{"compound": "HgCdSeS", "space_group": "R3m", "system": "Li(Hg)", "method": "r2SCAN+rVV10 with HSE06 band edges", "trap level Et − Ev (0/1-) [eV]": 0.03, "trap depth Ec − Et (0/1-) [eV]": 0.66}
{"compound": "SrGeO3", "space_group": "P2_1/c", "method": "r2SCAN shifted to the HSE06 gap", "E_onset (direct absorption, α = 1/μm) [eV]": 5.37, "calculated absorption onset energy minus bandgap [eV]": 0.16, "E_onset (direct absorption, α = 10/μm) [eV]": 6.38, "coefficient of direct absorption for 589 nm light [per μm]": 0.00, "η_max of an ideal 0.5 μm thick solar cell (direct transitions only) [%]": 0.0}
{"compound": "iron iridium bromide (FeIrBr6)", "space_group": "P-31c", "system": "calculated at 600 K", "method": "r2SCAN+U+rVV10", "median heat-carrier speed in the least thermally conductive direction [km s⁻¹]": 1.0, "median relaxation time of heat-carrying phonons along the lowest-κ direction [ps]": 13}
{"compound": "Cs2IrOCl5", "space_group": "Cmcm", "method": "r2SCAN+rVV10", "magnitude of e²qQ/h at the O site [MHz]": 0.704}
{"compound": "barium gallium germanide (Ba4GaGe3)", "space_group": "Pmm2", "method": "DFT (r2SCAN)", "Ba 5p orbital occupancy per atom": 6.0, "mean energy of the filled barium 5p states measured from the Fermi level [eV]": -14.08, "Ga 4s orbital occupancy per atom": 1.5, "mean energy of the filled gallium 4s states measured from the Fermi level [eV]": -5.70, "Ga 4p orbital occupancy per atom": 2.7, "mean energy of the filled gallium 4p states measured from the Fermi level [eV]": -1.75}
{"compound": "Y-Rh-Pt compound Y6RhPt5", "space_group": "Immm", "method": "DFT (r2SCAN)", "width of the hyperbolic region [eV]": 0.00, "interband ε2 averaged over 800–2500 nm": 9.8}
{"compound": "neodymium gallium oxide (NdGaO3)", "space_group": "Pnma", "method": "hybrid DFT (HSE06)", "remark": "the highest of several in any direction", "longitudinal optical phonon frequency at the Γ point [cm-1]": 651}
{"compound": "francium thorium fluoride (Fr2ThF6)", "space_group": "Immm", "method": "r2SCAN shifted to the HSE06 gap", "refractive index n (λ → ∞)": 1.53, "high-frequency dielectric constant": 2.35, "index of refraction at 589 nm": 1.54, "Δn (long-wavelength limit)": 0.008, "birefringence at 589 nm": 0.008, "Abbe number Vd": 81}
{"compound": "a-Y0.7Zr0.3O1.65 on top of GaN", "method": "dielectric-dependent PBE0", "remark": "a learned potential made the glass", "calculated band gap of the dielectric [eV]": 6.031}
{"compound": "chalcopyrite-type NaPN2", "method": "DFT (r2SCAN)", "Frohlich constant for electrons": 1.93, "Eb (electron polaron) [meV]": 174, "effective mass of the electron polaron [m₀]": 1.3, "effective longitudinal optical phonon frequency [meV]": 86}
{"compound": "Ta-Nb compound Ta5Nb3", "space_group": "P4/mmm", "system": "(001) biaxial strain, ε = +0.75%", "method": "SevenNet-l3i5 (machine-learned potential)", "E_strained − E_unstrained [meV per atom]": 1.055, "average of the two in-plane principal stresses (tension taken as positive) [GPa]": 1.220}
{"compound": "W-Fe compound WFe2", "space_group": "I4/mmm", "system": "(103)-oriented surface", "method": "DFT (r2SCAN)", "electron work function [eV]": 4.85}
{"compound": "Cu4ZnSn", "space_group": "F-43m", "method": "DFT (r2SCAN)", "ratio of absorption cross-section to particle volume for a small sphere suspended in water at wavelengths of 400 to 700 nm [μm²/μm³]": 13, "ratio of absorption cross-section to particle volume for a small sphere suspended in water at wavelengths of 700 to 1350 nm [μm²/μm³]": 2.0}
{"compound": "clinopyroxene CaZnGe2O6", "system": "Eu(Ca)", "method": "r2SCAN with HSE06 band edges", "unpaired-spin count for q = +1": 6, "unpaired-spin count for q = 0": 7}
{"compound": "CSe2", "space_group": "Cmce", "method": "DFT (LDA)", "remark": "doubtful: it relaxed to a cell whose proportions differ from the given one's by over 8%", "average volume per atom [Å³/atom]": 24.5}
{"compound": "Mg-Y-Ag-Zn compound Mg3Y3Ag2Zn", "space_group": "P31m", "system": "Mg(Ag)[0], supercell of 27 atoms", "method": "DFT (r2SCAN)", "DOS within ~0.4 eV of EF [states/eV per atom]": 0.716}
{"compound": "SrAu4Sn", "space_group": "C2/m", "method": "DFT (r2SCAN)", "DOS at EF with SOC [per eV per atom]": 0.40}
{"compound": "NaClO4·H2O", "space_group": "C2/c", "method": "DFT (r2SCAN)", "strongest IR peak position [cm-1]": 1091, "band strength A of the most intense IR absorption [km/mol]": 526, "ΣI_IR [km/mol]": 3912, "max. polar LO freq. [cm-1]": 3759}
{"compound": "C8H12N12", "space_group": "P2_1/c", "method": "r2SCAN+rVV10", "average volume per atom [Å³/atom]": 9.5}
{"compound": "SrBiNO5", "space_group": "P1", "method": "hybrid DFT (HSE06)", "calculated widest band gap in the vicinity of the Fermi level [eV]": 3.491, "calculated highest occupied to lowest unoccupied eigenvalue gap [eV]": 3.491}
{"compound": "HfRuCoGa", "space_group": "F-43m", "method": "PET-OMat-S (machine-learned potential)", "polycrystalline P-wave velocity [km s⁻¹]": 5.087, "aggregate shear-wave velocity VS [km s⁻¹]": 2.721, "θD from elastic constants [K]": 370.4}
{"compound": "CaGe2O5", "space_group": "P-1", "system": "La on Ca's site, in the growth that favours it most", "method": "r2SCAN with HSE06 band edges", "remark": "further charges may be stable", "defect formation energy with EF halfway between the VBM and CBM [eV]": -0.45}
{"compound": "Mn8BC3", "space_group": "P422", "method": "DFT (PBEsol)", "remark": "doubtful: the cell and its end members may not have kept one structure", "mixing enthalpy with respect to I4/mcm Mn2B and I4/mcm Mn2C [meV per atom]": 10.28}
{"compound": "palladium silver antimonide (Pd7AgSb2)", "space_group": "I4/mmm", "method": "DFT (r2SCAN)", "formation energy from the elements [eV per atom]": -0.28}